First-principles data

Formula  Space group  Functional  Result
CuNSr  Cmcm, No. 63  r²SCAN+rVV10  cell volume V (12 atoms) 228.5 Å³; volume per atom 19.04 Å³
AlAu2  I41/amd, No. 141  DFT-LDA  unit cell volume (Z = 4) 201.2 Å³
GaGe  I-4m2, No. 119  GGA-PBE  unit cell volume (4 atoms) 76.93 Å³; volume per atom 19.23 Å³
SiH3Br (bromosilane)  Pmn21, No. 31  r²SCAN+D3(BJ)  unit-cell volume 178.9 Å³; number of formula units Z 2
Ba2ZrSnO6  Fm-3m  MACE-MPA-0 (machine-learned potential)  unit cell volume 600.0 Å³; number of formula units Z 4
AlCuY2  Fm-3m, No. 225  r²SCAN  conventional cell volume (Z = 4) 362.6 Å³
GeSn  Imm2, No. 44  GFN1-xTB (tight binding)  cell volume 570.7 Å³; number of atoms in the cell 20
Co5CuTi6  Immm, No. 71  r²SCAN  cell volume V 325.0 Å³; number of atoms in the cell 24; volume per atom 13.54 Å³